Calculated properties

C9H6F3N (P21/c)
functional: r²SCAN+rVV10
average net Bader charge per C atom: 0.31 e
average net Bader charge per H atom: 0.10 e
average net Bader charge per N atom: -1.31 e
average net Bader charge per F atom: -0.68 e

SrPt2Zn5 (Immm)
functional: r2SCAN
average net Bader charge per Sr atom: 1.42 e
average net Bader charge per Pt atom: -1.31 e
average net Bader charge per Zn atom: 0.24 e

Cs2AgCl2F2 (Cmce)
functional: r²SCAN+rVV10
average net Bader charge per Cs atom: 0.88 e
average net Bader charge per Ag atom: 1.03 e
average net Bader charge per Cl atom: -0.65 e
average net Bader charge per F atom: -0.74 e

Na3Fe(AsO4)(BO3) (P21/m)
functional: r²SCAN+U
average net Bader charge per Na atom: 0.89 e
average net Bader charge per Fe atom: 1.96 e
average net Bader charge per B atom: 2.39 e
average net Bader charge per As atom: 2.83 e
average net Bader charge per O atom: -1.41 e

Y2RhAs (Amm2)
functional: r2SCAN
average net Bader charge per Y atom: 1.67 e
average net Bader charge per Rh atom: -1.69 e
average net Bader charge per As atom: -1.65 e

Zr2MnAl3 (P63/mmc)
functional: r2SCAN
average net Bader charge per Zr atom: 1.06 e
average net Bader charge per Mn atom: -0.94 e
average net Bader charge per Al atom: -0.39 e

Pt3Au3Te8 (R-3m)
functional: r²SCAN+rVV10
average net Bader charge per Pt atom: -0.39 e
average net Bader charge per Au atom: -0.30 e
average net Bader charge per Te atom: 0.26 e

Gd3WO6Cl3 (P63/m)
functional: r2SCAN
average net Bader charge per Gd atom: 2.21 e
average net Bader charge per W atom: 3.08 e
average net Bader charge per O atom: -1.25 e
average net Bader charge per Cl atom: -0.74 e